Computed values

Pd4NiAu in P4/mmm, #123 by HSE06 (remark: doubtful; another spin order may be lower) => total magnetization 2.01 μB per formula unit
RuSeS in P213 by r2SCAN => total spin moment 0.00 μB/formula unit
Na5WSbSe2S6 in Pm, #6 by r2SCAN => magnetic moment 0.00 μB per formula unit
MnHg3 in P4/mmm, #123 by LAK => net moment 0.00 μB/formula unit
SrMoF6 in R-3, #148 by r2SCAN => magnetic moment 2.0 μB/formula unit
Li3CaMnP3 in R-3 by r2SCAN => total spin moment 0.00 μB per formula unit
Zr2B in R-3m, #166 by r2SCAN (remark: the magnetic order is undecided) => total magnetization 0.00 μB per formula unit
Ba6IrO2 in C2/c, #15 by r2SCAN+rVV10 => magnetic moment 0.65 μB/formula unit
CrSBr (chromium sulfide bromide) in Pmmn, #59 by r2SCAN+rVV10 (remark: the magnetic order is undecided) => total magnetization 3.0 μB per formula unit
MnNi6Al in P4/mmm by r2SCAN => net magnetic moment per f.u. 6.44 μ_B
LiCrBr4 in P2/m, #10 by r2SCAN (remark: other calculations of this phase find no net moment) => magnetic moment 3.0 μB per formula unit
Mg2ZnF6 in P42/mnm, #136 by r2SCAN => total magnetic moment 0.00 μB/formula unit